{"compound": "Sr2AlSbO6", "space_group": "C2/m", "system": "element: Sb", "method": "r2SCAN, harmonic", "first phonon band gap edge ratio from r2SCAN (upper/lower, 1 when there is no gap)": 1.02, "r2SCAN zero-point vibrational energy [meV atom⁻¹]": 64.7, "r2SCAN vibrational entropy at 298 K [J/(mol K)]": 200, "average vibrational frequency of Sb (r2SCAN) [cm^-1]": 262, "average force constant of the Sb atoms from the r2SCAN meta-GGA [N/m]": 651}